Calculated properties

DFT-r2SCAN gives orthorhombic Ni6Mg6Y (space group #71) an E_hull of 82 meV per atom, an energy of cohesion of 3.38 eV atom⁻¹, a D(E_F) of 0.49 per eV per atom, an unrenormalised electronic heat capacity coefficient of 15.1 mJ/(mol K²) and a theoretical density of 4.92 g/cm^3.

PBEsol+DMFT predicts that a (100) slab of tetragonal V2TiN (space group #129) (film thickness 7.5 Å) has a Sommerfeld parameter γ of 14.784 mJ/(mol K²).

r2SCAN+rVV10, harmonic, at constant volume predicts that monoclinic Ga2CuAgTe2S2 (space group #5) has an isochoric heat capacity at 298 K from r2SCAN harmonic lattice dynamics of 187.2 J/(mol K).

DFT-r2SCAN predicts that monoclinic In2BaO4 (space group #11) has a constant-volume heat capacity (Cv, 50 K) of 29.4 J/(mol K), a constant-volume heat capacity (Cv, 100 K) of 70.0 J/(mol K), a constant-volume heat capacity (Cv, 200 K) of 122.5 J/(mol K), a constant-volume heat capacity (Cv, 298 K) of 145.6 J/(mol K), a constant-volume heat capacity (Cv, 600 K) of 166.6 J/(mol K) and a constant-volume heat capacity (Cv, 1000 K) of 171.5 J/(mol K).

DFT-r2SCAN gives PdCu2Au2Zn2 (space group C2/m) an E_hull of 59 meV per atom, an energy of cohesion of 3.30 eV atom⁻¹, a D(E_F) of 0.28 per eV per atom, an unrenormalised electronic heat capacity coefficient of 4.69 mJ/(mol K²), a theoretical density of 12.5 g/cm^3 and a ΔE_f with SOC of -0.207 eV atom⁻¹.

DFT-r2SCAN gives monoclinic Y4As2PS (space group #10) an E_hull of 10 meV per atom, an energy of cohesion of 5.56 eV atom⁻¹, a D(E_F) of 0.20 per eV per atom, an unrenormalised electronic heat capacity coefficient of 3.84 mJ/(mol K²) and a theoretical density of 5.05 g/cm^3.

DFT-r2SCAN gives orthorhombic Pt4HfScSi2 (space group #38) an E_hull of 7 meV per atom, an energy of cohesion of 6.47 eV atom⁻¹, a D(E_F) of 0.28 per eV per atom, an unrenormalised electronic heat capacity coefficient of 5.28 mJ/(mol K²), a theoretical density of 13.86 g/cm^3 and a ΔE_f with SOC of -1.144 eV atom⁻¹.

r2SCAN, harmonic, at constant volume predicts that orthorhombic Hf5Ge4 (space group #62) has an isochoric heat capacity at 298 K from r2SCAN harmonic lattice dynamics of 213.3 J/(mol K).

r2SCAN, quasi-harmonic to first order, at constant pressure, with the electrons' part, if any predicts that MgGaO(BO3) (space group Pnma) has a r2SCAN isobaric heat capacity at 300 K of 115.5 J/(mol K).

PET-OMAD-S (machine-learned potential) predicts that MgP2 (space group Pna21) has a frequency of the lowest Γ-point optical mode (negative values denote imaginary frequencies) of 67.22 cm^-1, a direction-averaged CLTE at 300 K of 2.303 ×10⁻⁶ K⁻¹, a heat-capacity-weighted average of the mode Grüneisen parameters at 300 K of 0.241, a C_p(300 K) of 64.32 J/(mol K) and an entropy (298.15 K) of 74.94 J/(mol K).

DFT-r2SCAN gives orthorhombic AgSc2Se (space group #63) an E_hull of 37 meV per atom, an energy of cohesion of 4.38 eV atom⁻¹, a D(E_F) of 0.52 per eV per atom, an unrenormalised electronic heat capacity coefficient of 4.92 mJ/(mol K²) and a theoretical density of 5.56 g/cm^3.

DFT-r2SCAN gives tetragonal IrLaCa2Sr (space group #123) an E_hull of 28 meV per atom, an energy of cohesion of 3.73 eV atom⁻¹, a D(E_F) of 0.71 per eV per atom, an unrenormalised electronic heat capacity coefficient of 8.35 mJ/(mol K²), a theoretical density of 4.48 g/cm^3 and a ΔE_f with SOC of -0.302 eV atom⁻¹.

DFT-r2SCAN predicts that trigonal ordered Mg0.2Zn0.8O (space group #156) has a constant-volume heat capacity (Cv, 50 K) of 6.8 J/(mol K), a constant-volume heat capacity (Cv, 100 K) of 16.6 J/(mol K), a constant-volume heat capacity (Cv, 200 K) of 31.2 J/(mol K), a constant-volume heat capacity (Cv, 298 K) of 39.0 J/(mol K), a constant-volume heat capacity (Cv, 600 K) of 46.6 J/(mol K) and a constant-volume heat capacity (Cv, 1000 K) of 48.6 J/(mol K).

PBEsol+DMFT gives Ba3Ni2O6 (space group I4/mmm) (-1.6% biaxial strain in the (100) plane) a Sommerfeld parameter γ of 58.05 mJ/(mol K²).

DFT-r2SCAN predicts that tetragonal RhMg2 (space group #139) has a C_p(300 K) of 69.6 J/(mol K), a specific heat capacity at 300 K of 0.459 kJ/(kg K) and an electronic heat capacity of 0.6 J/(mol K).

PBEsol+DMFT predicts that monoclinic Pd3Ni3Co2 (space group #10) has a Sommerfeld parameter γ of 182.40 mJ/(mol K²).

PBEsol+DMFT gives Rh3Ni (space group I4/mmm) a Sommerfeld parameter γ of 22.064 mJ/(mol K²).

DFT-r2SCAN predicts that Co-substituted Cu2Al3 (2 of 8 Cu sites) has a relative volume of formation of 1.01 %, an energy of formation ΔE_f of -0.315 eV/atom and a ΔE vs. competing phases of -0.023 eV/atom.

r2SCAN+U gives layered perovskite NiRb2F4 a constant-volume heat capacity (Cv, 50 K) of 43.4 J/(mol K), a constant-volume heat capacity (Cv, 100 K) of 95.9 J/(mol K), a constant-volume heat capacity (Cv, 200 K) of 142.8 J/(mol K), a constant-volume heat capacity (Cv, 298 K) of 158.2 J/(mol K), a constant-volume heat capacity (Cv, 600 K) of 170.1 J/(mol K) and a constant-volume heat capacity (Cv, 1000 K) of 172.9 J/(mol K).

DFT-r2SCAN predicts that Sm3NpN4 (space group P2/c) has a D(E_F) of 0.28 per eV per atom, an unrenormalised electronic heat capacity coefficient of 5.28 mJ/(mol K²), a theoretical density of 9.80 g/cm^3 and a net magnetic moment excluding 4f moments of 0.00 μB per formula unit.

DFT-r2SCAN predicts that monoclinic Ga14Ca13 (space group #12) has an E_hull of 22 meV per atom, an energy of cohesion of 3.00 eV atom⁻¹, a D(E_F) of 0.40 per eV per atom, an unrenormalised electronic heat capacity coefficient of 25.1 mJ/(mol K²) and a theoretical density of 3.85 g/cm^3.

DFT-r2SCAN predicts that rhombohedral MnNiSe3 (space group #148) has an E_hull of 82 meV per atom, an energy of cohesion of 3.58 eV atom⁻¹, a D(E_F) of 0.16 per eV per atom, an unrenormalised electronic heat capacity coefficient of 1.95 mJ/(mol K²) and a theoretical density of 6.13 g/cm^3.

PBEsol+DMFT predicts that monoclinic Ni2CuSe4 (space group #12) has a Sommerfeld parameter γ of 11.249 mJ/(mol K²).

PBEsol+DMFT predicts that orthorhombic CoTiSi (space group #62) has a Sommerfeld parameter γ of 7.395 mJ/(mol K²).